First-principles data

tetragonal AlAs₄BGaIn in I4̄, tetragonal by SCAN -> unit cell volume 340.7 Å³, number of atoms in the cell 16, volume per atom 21.29 Å³
cubic BiBr₆KRb₂ in Fm3̄m, cubic by r2SCAN+rVV10 -> unit cell volume (Z = 4) 1612 Å³
triclinic Ag₂AsSe₄Sn in P1, triclinic by r²SCAN -> unit cell volume (Z = 1) 187.4 Å³
monoclinic As₂GeO₈Sr in C2/m, monoclinic by PBEsol -> unit cell volume 315.2 Å³, number of atoms in the cell 24
Co3Al2Ge2 in Immm by PET-OMat-S (machine-learned potential) -> unit cell volume (Z = 2) 183.8 Å³
BaMg2O3 in Immm by LDA -> unit cell volume 154.4 Å³, number of formula units Z 2, volume per atom 12.86 Å³
rhombohedral NbReS₂Se₂ in R3m, rhombohedral by PBE+D3(BJ) -> unit cell volume (hexagonal axes) 334.1 Å³, number of atoms in the cell 18
Mo3As5 in C2/m by r2SCAN+rVV10 -> unit cell volume 1701 Å³, number of atoms in the cell 96
monoclinic Ge₂IrNi₃Si₂ in Pm, monoclinic by PET-OMat-S (machine-learned potential) -> unit cell volume (Z = 1) 108.6 Å³, volume per atom 13.58 Å³
YTaO4 in P-4m2 by PET-OMat-S (machine-learned potential) -> unit cell volume 69.98 Å³, number of formula units Z 1
NaAgGa2O4 in I-4 by r²SCAN -> unit cell volume 212.0 Å³, number of atoms in the cell 16
GeO2 in P21/c by HSE06 -> unit cell volume (Z = 12) 329.0 Å³, volume per atom 9.140 Å³
4H-tin(IV) selenide in P6₃mc, hexagonal by optB86b-vdW -> unit cell volume 157.1 Å³, number of atoms in the cell 6, volume per atom 26.18 Å³
orthorhombic MnO₃Po in Pnma, orthorhombic by r²SCAN -> unit cell volume 258.2 Å³, number of formula units Z 4
Ba2Pd3Ge5 in Ibam by r²SCAN -> unit cell volume 850.4 Å³, number of atoms in the cell 40
orthorhombic Gd₂OSe₂ in Pnma, orthorhombic by r2SCAN+rVV10 -> unit cell volume (20 atoms) 447.4 Å³
orthorhombic CuV₅ in Cmmm, orthorhombic by PBEsol -> unit cell volume (Z = 2) 152.1 Å³
tetragonal BaO₆SrTa₂ in P4/mmm, tetragonal by LDA -> unit cell volume 129.8 Å³, number of formula units Z 1, volume per atom 12.98 Å³
ZnSe (zinc(II) selenide) by PBEsol+D3(BJ)+SOC -> unit cell volume 174.1 Å³, number of formula units Z 4
orthorhombic Ag₂SSnTe₂ in Cmc2₁, orthorhombic by r²SCAN -> unit cell volume (24 atoms) 724.5 Å³
body-centered tetragonal indium by PBEsol -> unit cell volume 50.55 Å³, number of atoms in the cell 2
monoclinic GeO₆SiSr₂ in P2₁, monoclinic by MACE-MPA-0 (machine-learned potential) -> unit cell volume 308.4 Å³, number of atoms in the cell 20
orthorhombic La₂SbTe in Imma, orthorhombic by MACE-MPA-0 (machine-learned potential) -> unit cell volume 1107 Å³, number of atoms in the cell 32
cubic AgCl₆InK₂ in Fm3̄m, cubic by PET-OMAD-S (machine-learned potential) -> unit cell volume 1082 Å³, number of atoms in the cell 40, volume per atom 27.05 Å³
3R-molybdenum disulphide in R3m, rhombohedral by HSE06+D3(BJ) -> unit cell volume (hexagonal axes) 149.1 Å³, number of atoms in the cell 9
orthorhombic Cd₂Hg₂S₃Se in Pmm2, orthorhombic by LDA -> unit cell volume (8 atoms) 201.9 Å³, volume per atom 25.24 Å³
tetragonal CeO₄Th in I4₁/amd, tetragonal by r²SCAN -> unit cell volume (Z = 4) 337.0 Å³
monoclinic Ca₂Ga₂GeO₇ in P2₁, monoclinic by HSE06 -> unit cell volume 326.2 Å³, number of atoms in the cell 24, volume per atom 13.59 Å³
cubic LaO₆SrTaZn in F4̄3m, cubic by MACE-MPA-0 (machine-learned potential) -> unit cell volume 526.6 Å³, number of atoms in the cell 40
rhombohedral CdHg₃SSe₃ in R3m, rhombohedral by r²SCAN -> unit cell volume (hexagonal axes) 686.3 Å³, number of atoms in the cell 24, volume per atom 28.60 Å³
Sc2GaN3 in P-3m1 by PBEsol -> unit cell volume 63.58 Å³, number of atoms in the cell 6
tetragonal Ag₂AlInSe₄ in I4̄, tetragonal by r²SCAN -> unit cell volume (16 atoms) 420.8 Å³